Computed values

According to DFT (r2SCAN), Ni2Al (Pnma) has a nearest-neighbour bond length d(Ni–Al) of 2.41 Å.
At the hybrid DFT (HSE06) level, SrGe2Br6 (P2_1/c, monoclinic) shows a theoretical E_g of 3.64 eV.
According to DFT (r2SCAN), InAlGaB2N5 (Cm, monoclinic) (-2.4% biaxial strain in the (001) plane) has a wavenumber of the lowest-lying optical phonon at the Brillouin zone centre (negative if imaginary) of 111.9 1/cm, an average high-frequency dielectric constant of 5.460 and a long-wavelength index of refraction (isotropic average) of 2.337.
At the DFT (r2SCAN) level, ζ-Fe2N-type divanadium carbide (spin-orbit: if heavy) shows a ρ(300 K) for 8 nm × 8 nm wire (r2SCAN, SOC-corrected where applicable) of 60.6 uOhm cm.
According to hybrid DFT (HSE06), amorphous aluminum silicon tantalum oxynitride (Al0.44Si0.4Ta0.16O1.447N0.276) (remark: a learned potential made the glass) has a theoretical gap with tail states of 3.996 eV.
According to DFT (r2SCAN), Ba2Mg6Sn3 (P-62m) has a Fermi-level density of states of 0.34 per eV per atom.
According to DFT (r2SCAN), Fe3S8 (R-3, rhombohedral) has a Fe magnetic moment of 0.55 Bohr magnetons.
At the hybrid DFT (HSE06) level, the (001) surface of Sn3GeO8 (Immm, orthorhombic) (terminated by 2 O over Sn3GeO4, from the bulk band edges) shows a surface IP of 8.89 eV.